Computed values

compound; functional; drive-in distance [nm]; sheet resistance R_s [Ω/sq]; abruptness at the junction [nm/decade]; active surface doping concentration [10¹⁹ cm⁻³]
As-doped Si (25 nm, 4×10²⁰ cm⁻³) on B-doped Si (3×10¹⁷ cm⁻³) annealed for 0.0015 s at 1250 °C; VASP (LDA); 1.74; 239; 0.275; 22.2